Calculated properties

Task: estimate the r²SCAN+U result for Mg1 Ni2 O3 (space group Immm) (temp. 600 K).
Answer: cubic forces at classical thermal displacements percent of harmonic 23, four phonon percent of heat carrying phonons scattering 13 and tunnelling percent of conductivity 3

Task: estimate the HSE06 result for Cd2 Ni1 O6 Pa1 (space group C2/m).
Answer: calculated least direct gap 2.32 eV and calculated band gap with spin-orbit coupling 2.08 eV

Q: What does HSE06 give for B5PAs3Sb (space group R3m)?
A: The energy of formation is 0.0 eV/atom.

Task: estimate the r2SCAN result for Al1 Hf2 N1 Zr1 (space group Cmcm).
Answer: plasma frequency 3.91 eV, rms Fermi velocity 4.61 ×10⁵ m/s, resistivity times mean free path 15.6 ×10⁻¹⁶ Ω m², lowest plasma frequency 1.88 eV, highest plasma frequency 5.67 eV and resistivity times mean free path along best axis 8.06 ×10⁻¹⁶ Ω m²

Task: estimate the r²SCAN+D3(BJ) result for C1 Nb1 S2 Ta1 (space group C2/m).
Answer: lowest optical phonon at the zone centre (negative if imaginary) 104.8 cm⁻¹

Q: What does r2SCAN give for Co1 Cr1 V6 (space group Pm-3)?
A: The electrons per atom (filled shells, V 3d) is 4.0, the band centre from the Fermi level (filled shells, V 3d) is -1.69 eV, the electrons per atom (filled shells, Cr 3d) is 5.2, the band centre from the Fermi level (filled shells, Cr 3d) is -1.77 eV, the electrons per atom (filled shells, Co 3d) is 7.8 and the band centre from the Fermi level (filled shells, Co 3d) is -2.17 eV.

Task: estimate the r2SCAN result for Mg2Pd9Cu (space group P4/mmm).
Answer: nearest neighbours (Pd–Cu) 2.71 Å, nearest neighbours (Pd–Pd) 2.71 Å and nearest neighbours (Mg–Pd) 2.76 Å

Q: What does r2SCAN give for Al2 Co2 Ni1 (space group R3m)?
A: The volume is 12 Å³/atom.

Task: estimate the PBEsol result for B1 Mg1 Rh3 (space group P6_3/mmc) (remark: without LO-TO splitting).
Answer: top optical phonon 653 cm-1

Q: What does PET-OMat-S (machine-learned potential) give for Ta2NbCN2 (space group Pm) (+3% shear strain between [100] and [010])?
A: The lowest optical phonon at the zone centre (negative if imaginary) is 141.5 cm⁻¹.

Q: What does r²SCAN+U shifted to the HSE06 gap give for Ba3 Fe10 O20 Sn1 (space group C2/m)?
A: The refractive index at long wavelengths is 2.00, the electronic permittivity is 4.00, the refractive index at 589 nm is 2.07, the birefringence at long wavelengths is 0.031, the birefringence at 589 nm is 0.035 and the Abbe number is 19.

Q: What does r²SCAN+rVV10 give for Cd1 Cs1 Se3 Tb1 (space group Cmcm)?
A: The rms displacement along one axis at 0 K (Cs) is 0.050 Å, the rms displacement along one axis at 0 K (Tb) is 0.037 Å, the rms displacement along one axis at 0 K (Cd) is 0.044 Å and the rms displacement along one axis at 0 K (Se) is 0.044 Å.

Task: estimate the r²SCAN with HSE06 band edges result for a TaRu/InAlP2 (110) Schottky junction (remark: this method failed its lab check).
Answer: electron barrier 1.15 eV and hole barrier 1.09 eV

Q: What does r²SCAN+rVV10 give for Mo2N (001) (I4_1/amd)/MgTe2 (100) (Pa-3) (remark: this method failed a lab check: work of separation)?
A: The work of separation is 1.81 J/m².

Q: What does HSE06 give for C on O's site next to W on Hf's site in monoclinic HfO2 (space group P21/c) (remark: C_O–W_Hf can rearrange into a lower defect)?
A: The transition level above valence band (-2/-3) is 5.56 eV and the transition level below conduction band (-2/-3) is 0.13 eV.

Task: estimate the r²SCAN+U result for InCr(BF4)2 (space group C2/m).
Answer: plasma frequency 0.70 eV, rms Fermi velocity 1.25 ×10⁵ m/s, lowest plasma frequency 0.06 eV and highest plasma frequency 1.15 eV

Task: estimate the PBEsol result for Au2Cu2SnSb (space group I4mm).
Answer: density of states within about 0.2 eV of the Fermi level 0.311 states/eV per atom, shear modulus (Hill average) 30.63 GPa, Young's modulus (Hill average) 84.05 GPa, elastic constant C11 148.3 GPa, elastic constant C12 69.23 GPa and elastic constant C13 99.25 GPa

Task: estimate the r²SCAN+rVV10 shifted to the HSE06 gap result for Br10 Ca3 Rb4 (space group I4/mmm).
Answer: onset of direct absorption at 1 per μm 5.60 eV, calculated onset above band gap 0.27 eV, onset of direct absorption at 10 per μm 6.28 eV, direct absorption at 589 nm 0.00 per μm and efficiency of an ideal solar cell 0.5 μm thick by direct absorption 0.0 %

Q: What does r²SCAN+rVV10 give for Br2 Ga2 I6 Pd1 (space group C2/m)?
A: The mean Bader charge (Pd) is 0.18 e, the mean Bader charge (Ga) is 1.14 e, the mean Bader charge (I) is -0.24 e and the mean Bader charge (Br) is -0.50 e.

Task: estimate the r2SCAN result for Cu2 O5 Ti1 (space group P2_1/m).
Answer: net moment 0.0 μB/atom

Q: What does r2SCAN give for Au6 Ba2 Cu1 Si1 (space group R-3m)?
A: The unscreened plasma energy of free electrons is 4.26 eV, the least unscreened plasma energy over polarisations is 3.18 eV, the lowest plasmon is 9.42 eV, the plasmonic quality −ε1/ε2 at 633 nm is 0.34, the sunlight absorbed by an opaque piece is 42 % and the daylight through a 10 nm film is 34 %.

Q: What does r²SCAN + spin-orbit coupling give for holes in LBO (LBO) (space group Pna2_1) (remark: The holes are so heavy that they may hop rather than move in bands, which the calculation assumes)?
A: The Seebeck coefficient at 600 K (doping 1e+18 per cm³) is 770 μV/K, the Seebeck coefficient at 600 K (doping 1e+19 per cm³) is 572 μV/K, the Seebeck coefficient at 600 K (doping 1e+20 per cm³) is 374 μV/K and the Seebeck coefficient at 600 K (doping 1e+21 per cm³) is 179 μV/K.

Task: estimate the r²SCAN+rVV10 result for a C4H6ClCuN10(010) slab (space group P2/c) (Cl termination above half a layer of H and 2 C).
Answer: tensile surface stress averaged over directions 0.0 N/m

Q: What does PBEsol give for PdPtAuZn (space group P4/mmm) (2 + 2 superlattice)?
A: The energy of formation is -0.3 eV/atom.